{"compound": "CsCoMnCl6", "space_group": "C2", "method": "r2SCAN+U+rVV10", "5p orbital population per Cs atom (occupied states)": 6.0, "Cs 5p-band center vs. VBM (occupied states) [eV]": -6.68, "3d orbital population per Co atom (occupied states)": 7.2, "Co 3d-band center vs. VBM (occupied states) [eV]": -3.02, "3d orbital population per Mn atom (occupied states)": 5.0, "Mn 3d-band center vs. VBM (occupied states) [eV]": -3.73}
{"compound": "Ag2V3PoS6", "space_group": "#189", "method": "r2SCAN", "3p orbital population per S atom (occupied states)": 4.5, "S 3p-band center vs. VBM (occupied states) [eV]": -4.00}
{"compound": "Sr2Zn3Al4Ge", "space_group": "#115", "method": "r2SCAN", "4p orbital population per Ge atom (occupied states)": 3.2, "centre of gravity of the occupied Ge 4p states with respect to the Fermi energy [eV]": -3.49}
{"compound": "Ba2PdCuAl4", "space_group": "#38", "method": "r2SCAN", "5p orbital population per Ba atom (occupied states)": 6.0, "centre of gravity of the occupied Ba 5p states with respect to the Fermi energy [eV]": -13.89, "4d orbital population per Pd atom (occupied states)": 9.4, "centre of gravity of the occupied Pd 4d states with respect to the Fermi energy [eV]": -3.79, "3d orbital population per Cu atom (occupied states)": 9.7, "centre of gravity of the occupied Cu 3d states with respect to the Fermi energy [eV]": -3.58}
{"compound": "TaPd2Cu", "space_group": "#139", "method": "r2SCAN", "5d orbital population per Ta atom (occupied states)": 3.9, "centre of gravity of the occupied Ta 5d states with respect to the Fermi energy [eV]": -3.35, "4d orbital population per Pd atom (occupied states)": 9.2, "centre of gravity of the occupied Pd 4d states with respect to the Fermi energy [eV]": -4.30, "3d orbital population per Cu atom (occupied states)": 9.7, "centre of gravity of the occupied Cu 3d states with respect to the Fermi energy [eV]": -3.43}
{"compound": "Sc5CoAg2", "space_group": "#55", "method": "r2SCAN", "3d orbital population per Sc atom (occupied states)": 1.9, "centre of gravity of the occupied Sc 3d states with respect to the Fermi energy [eV]": -1.40, "3d orbital population per Co atom (occupied states)": 7.9, "centre of gravity of the occupied Co 3d states with respect to the Fermi energy [eV]": -1.95, "4d orbital population per Ag atom (occupied states)": 9.7, "centre of gravity of the occupied Ag 4d states with respect to the Fermi energy [eV]": -5.41}
{"compound": "CuNi2SbO6", "space_group": "#1", "method": "r2SCAN+U", "3d orbital population per Cu atom (occupied states)": 9.2, "Cu 3d-band center vs. VBM (occupied states) [eV]": -3.42, "3d orbital population per Ni atom (occupied states)": 8.1, "Ni 3d-band center vs. VBM (occupied states) [eV]": -3.16, "5s orbital population per Sb atom (occupied states)": 0.7, "Sb 5s-band center vs. VBM (occupied states) [eV]": -8.47}
{"compound": "YHf2P3", "space_group": "#164", "method": "r2SCAN", "4d orbital population per Y atom (occupied states)": 2.1, "5d orbital population per Hf atom (occupied states)": 3.1, "3p orbital population per P atom (occupied states)": 3.9, "centre of gravity of the occupied P 3p states with respect to the Fermi energy [eV]": -4.00}
{"compound": "C8H11BO4", "space_group": "#2", "method": "r2SCAN+rVV10", "2p orbital population per C atom (occupied states)": 2.8, "C 2p-band center vs. VBM (occupied states) [eV]": -4.99, "1s orbital population per H atom (occupied states)": 0.6, "H 1s-band center vs. VBM (occupied states) [eV]": -5.75, "2p orbital population per B atom (occupied states)": 1.3, "B 2p-band center vs. VBM (occupied states) [eV]": -5.25}
{"compound": "Y13Ru2", "space_group": "P-1", "method": "r2SCAN", "4d orbital population per Y atom (occupied states)": 2.0, "centre of gravity of the occupied Y 4d states with respect to the Fermi energy [eV]": -1.32, "4d orbital population per Ru atom (occupied states)": 7.5, "centre of gravity of the occupied Ru 4d states with respect to the Fermi energy [eV]": -2.39}
{"compound": "TiPt7Si2", "space_group": "I4/mmm", "method": "r2SCAN", "3d orbital population per Ti atom (occupied states)": 2.7, "centre of gravity of the occupied Ti 3d states with respect to the Fermi energy [eV]": -3.27, "5d orbital population per Pt atom (occupied states)": 9.0, "centre of gravity of the occupied Pt 5d states with respect to the Fermi energy [eV]": -4.12, "3p orbital population per Si atom (occupied states)": 2.8, "centre of gravity of the occupied Si 3p states with respect to the Fermi energy [eV]": -5.59}
{"compound": "La2Pt6ZnB", "space_group": "R-3m", "method": "r2SCAN", "5d orbital population per La atom (occupied states)": 2.1, "centre of gravity of the occupied La 5d states with respect to the Fermi energy [eV]": -3.25, "4f orbital population per La atom (occupied states)": 0.2, "centre of gravity of the occupied La 4f states with respect to the Fermi energy [eV]": -2.56, "5d orbital population per Pt atom (occupied states)": 9.0, "centre of gravity of the occupied Pt 5d states with respect to the Fermi energy [eV]": -3.39}